First-principles data

crystal, space group, case, method, remark, result, expt.
Cd4Te3S, Pmn21, "Te on Cd's site, site 2a at 0 0.83 0.46", r²SCAN+rVV10 with HSE06 band edges, -, number of singly occupied orbitals in the +2 charge state 0.00; number of singly occupied orbitals in the +1 charge state 1; number of singly occupied orbitals in the 0 charge state 0.00; number of singly occupied orbitals in the -1 charge state 1; number of singly occupied orbitals in the -2 charge state 0.00, -
YAgTe2, P3m1, -, DFT-HSE06, -, calculated minimum vertical gap between the valence and conduction bands 2.49 eV; crystal density 5.87 g/cm3; energy relative to competing phases 11 meV atom⁻¹, "density = 6.6 g/cm³ (trigonal, CuScS2 type, X-ray)"
(2 0 -1) B-type scandium(III) oxide surface, C2/m, "outermost layer O, subsurface O and 2 Sc", DFT-r2SCAN, -, average surface stress (fxx + fyy)/2 (positive in tension) 3.8 N/m, -
Cu2CdSnSe3S, Cm, Mg on Cu's site, r²SCAN with HSE06 band edges, -, donor level (+/0) above Ev 0.73 eV; donor level (+/0) below Ec 0.01 eV, -
OSbSe, C2, -, r²SCAN+rVV10, -, energy cost of exfoliation per unit area (ΔE_exf) 22.2 meV Å⁻²; exfoliation energy 110 meV atom⁻¹; single-layer ionization energy (IE) 5.32 eV, -
monolayer Bi2Se3 on Ir(111), -, -, r²SCAN+rVV10, -, energy per unit area to separate the interface into unrelaxed slabs 1.18 J/m²; height of the monolayer above the substrate surface 2.36 angstrom; contact work function 5.63 eV; vacuum level with the sheet relative to that without it -0.767 eV, -
NbZr2, P4/nmm, -, DFT-r2SCAN, -, B0 106 GPa, -
AgCs2O7P2, Cc, -, DFT-r2SCAN, -, ΔE to next VB (same spin) 0.00 eV, -
BaGeO6Te, P312, Al(Ge) center, r²SCAN with HSE06 band edges, further charges may be stable, "spectral width of the emission at T = 300 K (e⁻ capture, initial q = 0) 0.84 eV", -
La2O5Pd2, P4_2/m, Pd(La) center, r²SCAN with HSE06 band edges, further charges may be stable, acceptor level (0/−) above Ev 0.75 eV; acceptor level (0/−) below Ec 2.12 eV, -
B3BeW4, Pmm2, -, DFT-r2SCAN, -, absorption cross section per unit volume of a small sphere in water from 400 to 700 nm 15 μm²/μm³; absorption cross section per unit volume of a small sphere in water from 700 to 1350 nm 4.4 μm²/μm³, -
K2Co3S4, Fmmm, -, DFT-r2SCAN, -, E_above_hull 28 meV atom⁻¹; atomisation energy per atom 3.89 eV/atom; crystal density 3.45 g/cm3, -
CuGaSiO4, I212121, "Sb substituting for Si, 1 in 4", sX-LDA, doubtful, calculated max. energy gap near EF 2.597 eV, -
O6Pt2Ti, P4_2/mnm, temperature: 300, r²SCAN+U, -, "lattice thermal conductivity along the c axis at 300 K (BTE, r2SCAN+U) 36.20 W/m·K", -
AlK3Te3, P2_1/c, -, r²SCAN+rVV10, -, volume per atom 38.4 Å^3/atom, -
Cu3AsSe3S, Cm, "neutral Cu vacancy, Cu-rich", DFT-r2SCAN, -, E_f 0.45 eV, -
Ga3Sc5Y, P6_3/mcm, -, DFT-r2SCAN, -, heat of formation -0.51 eV/atom, -
CoTiV, Amm2, -, DFT-r2SCAN, -, ⟨ε2^inter⟩ (800–2500 nm) 59, -
Mg3PBr3, Pm, -, DFT-r2SCAN, -, lowest optical phonon frequency at Γ (imaginary shown as negative) 40.24 cm^-1; direction-averaged optical dielectric constant 3.473; zero-frequency electronic refractive index (directional average) 1.864, -
(0 1 -1) MoO6Zr2 surface, C2/m, -, DFT-r2SCAN, -, surface energy σ 0.84 J/m², -
Ni14CuSi, Amm2, -, DFT-r2SCAN, -, average QTAIM atomic volume of Ni 10.6 Å³; average QTAIM atomic volume of Cu 10.2 Å³; average QTAIM atomic volume of Si 11.1 Å³, -
Cu4Te4Zr, I-42m, -, DFT-HSE06, -, calculated band gap Eg 1.94 eV, -
AgInS4Zn2, I-42m, -, DFT-r2SCAN, -, crystal density 4.56 g/cm3; energy relative to competing phases 18 meV atom⁻¹; atomisation energy per atom 3.25 eV/atom, -
Sc3RuGa2AlGe2, Amm2, -, DFT-r2SCAN, -, resistivity–mean free path product along the worst axis 57.4 ×10⁻¹⁶ Ω m², -